DFT results

Ca₆As₂N (P2₁/c) by r2SCAN+rVV10 → average Bader volume of Ca 17.5 Å3, average Bader volume of As 46.4 Å3, average Bader volume of N 20.9 Å3
La₄MgIr (F4̄3m) by r2SCAN meta-GGA → average Bader volume of La 30.4 Å3, average Bader volume of Mg 31.0 Å3, average Bader volume of Ir 32.7 Å3
Y₄NiGe₈ (Pmm2) by r2SCAN meta-GGA → average Bader volume of Y 15.6 Å3, average Bader volume of Ni 14.3 Å3, average Bader volume of Ge 23.3 Å3
CaFe₂F₁₀ (Pc) by r2SCAN+U → average Bader volume of Ca 12.0 Å3, average Bader volume of Fe 6.4 Å3, average Bader volume of F 15.8 Å3